Boltzmann equation in r²SCAN+rVV10 gives orthorhombic ZnSnN2 [Pna21] (temperature: 300) a r²SCAN+rVV10 κ_l,avg at room temperature of 48.1 W/(m K), a minimum over directions of the lattice thermal conductivity κ_l at room temperature from r2SCAN Boltzmann transport of 47.18 W/(m K), a ratio of maximum to minimum directional lattice thermal conductivity at room temperature from the Boltzmann transport equation with the r2SCAN functional of 1.05, an average phonon linewidth-to-frequency ratio at room temperature from the Boltzmann transport equation with r2SCAN of 0.38 % and a ratio of coherence conductivity κ_c to total lattice thermal conductivity κ_L at room temperature (BTE with the r2SCAN functional) of 0.41 %.
Boltzmann equation in r²SCAN+rVV10 predicts that Cs2RbInBiAs [Ima2] (temperature: 300) has a r²SCAN+rVV10 κ_l,avg at room temperature of 0.35 W/(m K), a minimum over directions of the lattice thermal conductivity κ_l at room temperature from r2SCAN Boltzmann transport of 0.24 W/(m K), a ratio of maximum to minimum directional lattice thermal conductivity at room temperature from the Boltzmann transport equation with the r2SCAN functional of 2.02, an average phonon linewidth-to-frequency ratio at room temperature from the Boltzmann transport equation with r2SCAN of 4.54 % and a ratio of coherence conductivity κ_c to total lattice thermal conductivity κ_L at room temperature (BTE with the r2SCAN functional) of 20.12 %.
Boltzmann equation in r²SCAN+rVV10 gives Rb2Tl2PdSn2Te9 [Fmmm, no. 69] (temperature: 300) a r²SCAN+rVV10 κ_l,avg at room temperature of 0.47 W/(m K), a minimum over directions of the lattice thermal conductivity κ_l at room temperature from r2SCAN Boltzmann transport of 0.39 W/(m K), a ratio of maximum to minimum directional lattice thermal conductivity at room temperature from the Boltzmann transport equation with the r2SCAN functional of 1.61, an average phonon linewidth-to-frequency ratio at room temperature from the Boltzmann transport equation with r2SCAN of 4.61 % and a ratio of coherence conductivity κ_c to total lattice thermal conductivity κ_L at room temperature (BTE with the r2SCAN functional) of 25.78 %.
Boltzmann equation in r²SCAN+rVV10 gives K3V5O14 [P-1] (temperature: 300) a r²SCAN+rVV10 κ_l,avg at room temperature of 0.82 W/(m K), a minimum over directions of the lattice thermal conductivity κ_l at room temperature from r2SCAN Boltzmann transport of 0.61 W/(m K), a ratio of maximum to minimum directional lattice thermal conductivity at room temperature from the Boltzmann transport equation with the r2SCAN functional of 1.64, an average phonon linewidth-to-frequency ratio at room temperature from the Boltzmann transport equation with r2SCAN of 4.85 % and a ratio of coherence conductivity κ_c to total lattice thermal conductivity κ_L at room temperature (BTE with the r2SCAN functional) of 35.67 %.